Simulation summary

[r2SCAN meta-GGA] Y2FeAu intermetallic (P4/mmm, tetragonal): cell volume per atom = 22.1 Å3/atom
[r2SCAN meta-GGA] Sc4C2P (Cmcm, orthorhombic): Sc 3d orbital occupancy per atom = 1.7, C 2p orbital occupancy per atom = 3.5, normalized first moment of the occupied C 2p projected density of states about EF = -2.05 eV, P 3p orbital occupancy per atom = 4.1, normalized first moment of the occupied P 3p projected density of states about EF = -3.28 eV
[PET-OMat-S (machine-learned potential)] lithium copper bromide (Li4CuBr5) (R3m, rhombohedral): wavenumber of the lowest-lying optical phonon at the Brillouin zone centre (negative if imaginary) = 22.80 cm-1
[r2SCAN meta-GGA] barium palladium phosphide (Ba2Pd12P7) (P-3, trigonal): formation energy = -0.65 eV/atom
[r2SCAN meta-GGA] YZnGa intermetallic (P-6m2, hexagonal): dNN(Zn–Ga) = 2.51 Å, dNN(Y–Ga) = 3.11 Å
[r2SCAN shifted to the HSE06 gap] cerium aluminum sulfide (Ce3AlS6) (Cmc2_1, orthorhombic): calculated excess of the optical onset over the energy gap = 0.01 eV, energy at which direct absorption first reaches 10 per micrometre = 4.77 eV, 589 nm absorption coefficient due to k-conserving transitions = 0.00 per μm, theoretical maximum power conversion efficiency of a 0.5 μm thick solar cell from direct absorption = 7.2 %
[r2SCAN with HSE06 band edges] FeSi2 (Cmce), Ga on Si's site, site 16g at 0.13 0.23 0.45, in the growth that favours it most: defect formation energy ΔHD,q (q = +1, EF = EV) = 1.68 eV, defect formation energy ΔHD,q (q = 0, EF = EV) = 0.84 eV, defect formation energy ΔHD,q (q = -1, EF = EV) = 1.12 eV
[DFT-LDA] YSn2 intermetallic (Cmcm, orthorhombic): calculated band gap = 0.00 eV
[r2SCAN+D3(BJ)] BiVSe4 (C2/m): magnetic moment per atom = 0.14 μ_B/atom
[DFT (PBEsol)] ZnC4H4SeS3 (P1, triclinic): average high-frequency dielectric constant = 4.028, direction-averaged n(0) = 2.007
[DFT (PBEsol)] Ag2CuGeSe4 (I-4, tetragonal): average DOS within approximately ±0.2 eV of the Fermi level = 0.626 states/eV per atom
[r2SCAN + SOC] CaB5O7F3 (Cmc2_1, orthorhombic), hole carriers: thermopower at 600 K for a doping level of 1e+18 cm⁻³ = 767 μV K⁻¹, thermopower at 600 K for a doping level of 1e+19 cm⁻³ = 569 μV K⁻¹, thermopower at 600 K for a doping level of 1e+20 cm⁻³ = 372 μV K⁻¹, thermopower at 600 K for a doping level of 1e+21 cm⁻³ = 181 μV K⁻¹